Calculated properties

r2SCAN+rVV10 run on a-Si₀.₆₃B₀.₂₁Mg₀.₁₆O₁.₂₂N₀.₃₄ (remark: a learned potential made the glass) finished: vibrational entropy S_vib at room temperature = 1.59 k_B per atom, ZPE = 107 meV per atom
r2SCAN+U run on FeGd₃O₆ (Cmc2₁) finished: S_vib(50 K) = 16 J/(mol K), S_vib(100 K) = 59 J/(mol K), S_vib(200 K) = 148 J/(mol K), S_vib(298 K) = 222 J/(mol K), S_vib(600 K) = 377 J/(mol K), S_vib(1000 K) = 500 J/(mol K)
PBEsol+DMFT run on Ca2MoO4 (I4/mmm), on the lattice of Sr2MoO4 finished: Sommerfeld coefficient γ = 10.815 mJ/(mol K²)
r2SCAN, harmonic, at constant volume run on AsCuHfSe (P3m1), element: Cu finished: harmonic vibrational heat capacity at 298 K calculated with r2SCAN = 94.8 J/(mol K)
PBEsol+DMFT run on CaGe₂Rh₂ (I4/mmm), (100) surface, slab thickness = 6.2 Å finished: Sommerfeld coefficient γ = 9.980 mJ/(mol K²)
PBEsol+DMFT run on Ge₂Ni₂Zr (I4/mmm) finished: Sommerfeld coefficient γ = 6.820 mJ/(mol K²)
r2SCAN meta-GGA run on Hf3Zn7Al2 (R-3m) finished: ΔE_hull = 71 meV per atom, cohesive energy (E_coh) = 3.30 eV per atom, density of states at the Fermi energy = 0.35 per eV per atom, bare Sommerfeld coefficient = 10.0 mJ/(mol K²), ρ = 9.17 g/cc, spin-orbit-corrected formation energy per atom = -0.248 eV per atom
PBEsol+DMFT run on Al₂NbRh₃ (P4/mmm) finished: Sommerfeld coefficient γ = 5.472 mJ/(mol K²)
r2SCAN meta-GGA run on SrPd2In5 (Immm) finished: ΔE_hull = 23 meV per atom, cohesive energy (E_coh) = 3.31 eV per atom, density of states at the Fermi energy = 0.28 per eV per atom, bare Sommerfeld coefficient = 5.36 mJ/(mol K²), ρ = 7.68 g/cc
r2SCAN meta-GGA run on Pt₂Ga with Au substituted for 8 of the 16 Pt atoms (remark: it fails the test of stability) finished: relative volume of formation = -5.32 %, formation enthalpy = -0.326 eV/atom, energy relative to competing phases = 0.12 eV/atom
r2SCAN+U run on CuFe₂O₈Sr₃ (Pmm2) finished: ΔE_hull = 22 meV per atom, density of states at the Fermi energy = 0.10 per eV per atom, bare Sommerfeld coefficient = 3.4 mJ/(mol K²), ρ = 5.53 g/cc
r2SCAN meta-GGA run on CeIrGeH (P-6m2) finished: ΔE_hull = 16 meV per atom, cohesive energy (E_coh) = 5.12 eV per atom, density of states at the Fermi energy = 0.72 per eV per atom, bare Sommerfeld coefficient = 6.84 mJ/(mol K²), ρ = 10.78 g/cc, spin-orbit-corrected formation energy per atom = -0.798 eV per atom
r2SCAN, quasi-harmonic to first order, at constant pressure, with the electrons' part, if any run on BaF₄Yb (I4₁/amd) finished: heat capacity at constant pressure at room temperature (r2SCAN) = 144.0 J/(mol K)
r2SCAN+rVV10 run on a-S₈₁Ge₁₂As₇ (remark: a learned potential made the glass) finished: vibrational entropy S_vib at room temperature = 3.86 k_B per atom, ZPE = 42.3 meV per atom
r2SCAN meta-GGA run on As₂CaNiV (I-4m2) finished: ΔE_hull = 27 meV per atom, cohesive energy (E_coh) = 4.22 eV per atom, density of states at the Fermi energy = 0.35 per eV per atom, bare Sommerfeld coefficient = 4.10 mJ/(mol K²), ρ = 5.41 g/cc
r2SCAN meta-GGA run on Hf3Mn7Fe2 (R-3m) finished: ΔE_hull = 128 meV per atom, cohesive energy (E_coh) = 4.28 eV per atom, density of states at the Fermi energy = 0.70 per eV per atom, bare Sommerfeld coefficient = 19.7 mJ/(mol K²), ρ = 9.66 g/cc, spin-orbit-corrected formation energy per atom = -0.034 eV per atom